Calculated properties

Calculations on Fe2Co4AlSi (R-3m) with r2SCAN yield an ε2^inter(3 eV) of 13 and an ε2^inter(5 eV) of 6.1.

With HSE06, we obtain for YLuAgO2 (I4mm) a mean atomic volume of 17.8 Å3/atom.

With r2SCAN, we obtain for a (20-1)-oriented Ba2Mg3Si4 surface (C2/m) (Mg-terminated, with Mg and Si beneath) a γ_surf of 0.63 J/m^2.

Calculations on Sr4Zn (I4/mmm) with r2SCAN yield a cohesive energy of 1.79 eV/atom and a theoretical density of 3.09 g/cc.

Calculations on Ba4PbAt4 (C2/m) with r2SCAN+rVV10 yield an energy above the convex hull of 12 meV atom⁻¹, a theoretical density of 5.83 g/cc and a formation energy E_f calculated with spin–orbit coupling (SOC) of -1.378 eV/atom.

With r2SCAN, we obtain for Na2Cu2TeO6 (C2/m) a spacing between the uppermost valence band and the next one of like spin of 0.00 eV.

With r2SCAN, we obtain for ScCo (Cmcm) a closest Co–Co contact distance of 2.19 angstrom and a shortest Sc–Co bond length of 2.75 angstrom.

With r2SCAN+rVV10, we obtain for Y5SbTe4 (I4/mmm) a formation enthalpy of -1.54 eV/atom.

Calculations on RbAlVF6 (Imma) with r2SCAN+U yield a mean atomic volume of 14.3 Å3/atom.

Calculations on YCl4 (C2/m) with r2SCAN+rVV10 yield a highest lattice vibrational frequency of 535 cm-1, a phonon band center of 157 cm-1, a Debye temperature from the mean phonon frequency of 300 K, a largest phonon band gap of 218 cm-1, a zero-point energy of 29.1 meV atom⁻¹ and a cv at 298 K of 0.506 J/(g K).

Calculations on Na4CuAuAs2 (C2/m) (T = 300 K) with r2SCAN yield a median heat-carrier MFP of 17 nm, a median vg (heat carriers) of 1.7 km s⁻¹ and a median lifetime of heat-carrying phonons of 8.7 ps.

With r2SCAN+rVV10, we obtain for amorphous Al54La39Ta7 oxide (remark: a learned potential made the glass) a density (d) of 5.007 g/cc, a Young's modulus (Y) of 94.747 GPa, an average cation coordination number of 5.443, a mean nearest-neighbour bond distance of 2.158 angstrom and a formation energy per atom of -3.446 eV/atom.

Calculations on the Pb0.5Sr0.5TiO3–AgTaO3 heterointerface, pseudomorphic on AgTaO3(001) with a dielectric-dependent hybrid with spin–orbit coupling (remark: this method failed a lab check: barrier for electrons) yield a band offset CBM(second layer) − CBM(first layer) of 0.224 eV.

Calculations on Te substituting for As (site 1 of 2) in Sc6P2As3Sb (P-1) (1 in 9) with r2SCAN yield a DOS within ~0.4 eV of EF of 0.148 states/eV per atom.

With GW (G0W0@r2SCAN), we obtain for ZrIrBi (F-43m) a quasiparticle residue at the top of the valence band of 0.76 and a quasiparticle renormalization factor Z at the CBM of 0.79.

Calculations on COTe (R3m) with PBEsol+D3 yield a lowest optical-branch frequency at the BZ center (negative for an imaginary mode) of 85.08 cm-1.